Formula  Space group  Theory  Result
Cu4Al  I4/m, no. 87  MS-PBEl  cell volume V (10 atoms) 119.3 Å³; volume per atom 11.93 Å³
Ge5Si  P-62m  SevenNet-l3i5 (machine-learned potential)  unit cell volume (12 atoms) 279.1 Å³; volume per atom 23.26 Å³
Ca6IrO  P-31m, no. 162  PBEsol  cell volume 246.2 Å³; number of formula units Z 1
Nd3Fe20Ge6  Fm-3m, no. 225  PBE  volume of the conventional unit cell 1710 Å³; number of atoms in the cell 116; volume per atom 14.74 Å³
MoP2  Pnnm, no. 58  r²SCAN+rVV10  volume of the unit cell 100.0 Å³; number of atoms in the cell 6
Cs2SBr3I3  R3m, no. 160  PBEsol  volume of the unit cell (hexagonal axes, 27 atoms) 982.7 Å³
In3Ga3Sb2P4  Cm, no. 8  r²SCAN  conventional cell volume (Z = 2) 613.1 Å³
TiSi  Cmmm, no. 65  PBE  unit cell volume (4 atoms) 58.57 Å³